formula & symmetry & system & experiment & functional & remark & E$_{f}$ [eV per atom] \\
\hline
monoclinic CaAu$_{11}$Sn & C2/m, no. 12 & - & - & r2SCAN & - & -0.18 \\
cubic perovskite strontium germanate & - & - & - & SevenNet-l3i5 (machine-learned potential) & - & -2.19 \\
trigonal Zr$_{2}$Sn$_{2}$S$_{4}$Se$_{3}$Te & P3m1, no. 156 & 2/2 superlattice & - & rev-vdW-DF2 & - & -0.93 \\
hexagonal Nb$_{2}$CuAg$_{3}$ & P-6m2, no. 187 & - & - & PBEsol & - & 0.17 \\
KLaS2 & P63/mmc & - & - & LDA & - & -2.01 \\
orthorhombic RbNaCaI$_{3}$Br & Pnma, no. 62 & - & - & r2SCAN & - & -1.81 \\
BeBr2 & Ibam & - & formation enthalpy = -356 kJ/mol (298 K) & PET-OMATPES (a learned potential that was trained on r2SCAN), at its own relaxed structure and not DFT's & - & -1.18 \\
Fe6CoPtNi4 & Amm2 & - & - & PET-OMat-S (machine-learned potential) & - & -0.06 \\
Na8TiP4 & Fd-3m & - & - & r2SCAN & - & -0.65 \\
hexagonal Zn$_{2}$InN & P6$_{3}$/mmc, no. 194 & - & - & HSE06 & doubtful: it includes the strain energy of another functional's geometry & 0.25 \\
Zr2Ag2Mg3Sn & Fmmm & - & - & r2SCAN+SOC & doubtful: it includes the strain energy of another functional's geometry & -0.15 \\
orthorhombic Ti$_{4}$ZnPd & Cmmm, no. 65 & - & - & OFR2 & - & -0.32 \\
Cu4In3Bi & C2/m & - & - & HSE06 & doubtful: it includes the strain energy of another functional's geometry & 0.03 \\
Hf2Co & I4/mcm & - & - & r2SCAN & - & -0.21 \\
tetragonal Sc$_{4}$PSe$_{3}$ & I4/mmm, no. 139 & - & - & r2SCAN & - & -1.83 \\
monoclinic Rb$_{5}$LaBi$_{4}$Te$_{10}$ & C2/m, no. 12 & - & - & r2SCAN+rVV10 & - & -0.93 \\
rhombohedral Nb$_{2}$AlC & R3m, no. 160 & - & - & r2SCAN+SOC & doubtful: it includes the strain energy of another functional's geometry & -0.62 \\
monoclinic Zr$_{4}$PdPt$_{3}$Ge$_{4}$ & Pm, no. 6 & - & - & r2SCAN-L & doubtful: it includes the strain energy of another functional's geometry & -0.93 \\
rhombohedral CaIr$_{6}$Al$_{12}$ & R-3m, no. 166 & - & - & r2SCAN & - & -0.76 \\
monoclinic Ti$_{4}$CO$_{5}$ & C2/m, no. 12 & - & - & r2SCAN+U & - & -2.63 \\
BaTb2ZnO5 & Pnma & - & - & r2SCAN & - & -3.17 \\
tetragonal Cu$_{2}$MgSnTe$_{4}$ & I-42m, no. 121 & - & - & HSE06 & - & -0.45 \\
orthorhombic Ag$_{2}$GeTe$_{3}$ & Imm2, no. 44 & - & - & r2SCAN+rVV10 & - & -0.04 \\
C4H12AuN & P4/nmm & - & - & r2SCAN+rVV10 & - & -0.04 \\
orthorhombic zirconia & Pnma, no. 62 & - & ZrO2 (phase not stated): formation enthalpy = -1090 kJ/mol (298 K) & r2SCAN & - & -3.71 \\
Hg5O4Br2 & Ibam & - & - & r2SCAN & - & -0.45 \\
ε-magnesium hydroxyphosphate & - & - & - & r2SCAN & - & -2.59 \\
monoclinic Rb$_{3}$Nb$_{2}$AsSe$_{11}$ & Cc, no. 9 & - & - & r2SCAN & - & -0.88 \\
tetragonal Ca$_{2}$P & I4$_{1}$/amd, no. 141 & - & - & r2SCAN+SOC & - & -0.99 \\
monoclinic MnPd$_{3}$Sn & C2/c, no. 15 & - & - & r2SCAN & - & -0.50 \\
orthorhombic VCr$_{2}$C & Cmcm, no. 63 & - & - & r2SCAN & - & -0.10 \\
Cd$_{x}$Mg$_{1-x}$Se (x = 0.114) & F-43m, no. 216 & disordered solid solution & - & r2SCAN+rVV10 & - & -1.37 \\